Simulation summary

Within r2SCAN+rVV10 shifted to the HSE06 gap, BiPS4 (Ibca) is found to have a calculated excess of the optical onset over the energy gap of 0.16 eV, a direct absorption edge (α = 10 μm⁻¹) of 3.02 eV, a direct absorption coefficient at 589 nm of 0.00 per μm and a maximum theoretical PV efficiency for a 0.5-micrometer-thick absorber (direct absorption only) of 13.1 %.
LiNbO3-type ZnPbO3 (R3c) was studied in r2SCAN shifted to the HSE06 gap, where its calculated excess of the optical onset over the energy gap equals 0.76 eV, its direct absorption edge (α = 10 μm⁻¹) equals 2.44 eV, its direct absorption coefficient at 589 nm equals 3.8 per μm and its maximum theoretical PV efficiency for a 0.5-micrometer-thick absorber (direct absorption only) equals 18.8 %.
Within r2SCAN+U shifted to the HSE06 gap, Ni2CaO4 (Pbcm) is found to have a calculated excess of the optical onset over the energy gap of 0.16 eV, a direct absorption edge (α = 10 μm⁻¹) of 1.95 eV, a direct absorption coefficient at 589 nm of 12 per μm and a maximum theoretical PV efficiency for a 0.5-micrometer-thick absorber (direct absorption only) of 24.8 %.
Sn2GeTe3 (Pm) was studied in r2SCAN+rVV10 shifted to the HSE06 gap, where its calculated excess of the optical onset over the energy gap equals 0.27 eV, its direct absorption edge (α = 10 μm⁻¹) equals 0.94 eV, its direct absorption coefficient at 589 nm equals 120 per μm and its maximum theoretical PV efficiency for a 0.5-micrometer-thick absorber (direct absorption only) equals 4.0 %.
Within r2SCAN+rVV10 shifted to the HSE06 gap, Cs3Cd2GeBr9 (P-3m1) is found to have a calculated excess of the optical onset over the energy gap of 1.27 eV, a direct absorption edge (α = 10 μm⁻¹) of 3.04 eV, a direct absorption coefficient at 589 nm of 0.00 per μm and a maximum theoretical PV efficiency for a 0.5-micrometer-thick absorber (direct absorption only) of 2.7 %.
BiLuTe3 (R3m) was studied in r2SCAN+rVV10 shifted to the HSE06 gap, where its calculated excess of the optical onset over the energy gap equals 0.00 eV, its direct absorption edge (α = 10 μm⁻¹) equals 1.67 eV, its direct absorption coefficient at 589 nm equals 27 per μm and its maximum theoretical PV efficiency for a 0.5-micrometer-thick absorber (direct absorption only) equals 32.8 %.
AlInHgTe2Se2 (P1) was studied in r2SCAN+rVV10 shifted to the HSE06 gap, where its calculated excess of the optical onset over the energy gap equals 0.14 eV, its direct absorption edge (α = 10 μm⁻¹) equals 2.58 eV, its direct absorption coefficient at 589 nm equals 3.0 per μm and its maximum theoretical PV efficiency for a 0.5-micrometer-thick absorber (direct absorption only) equals 24.9 %.
Within r2SCAN shifted to the HSE06 gap, ThMgAsN (R-3m) is found to have a calculated excess of the optical onset over the energy gap of 0.16 eV, a direct absorption edge (α = 10 μm⁻¹) of 3.39 eV, a direct absorption coefficient at 589 nm of 0.00 per μm and a maximum theoretical PV efficiency for a 0.5-micrometer-thick absorber (direct absorption only) of 14.1 %.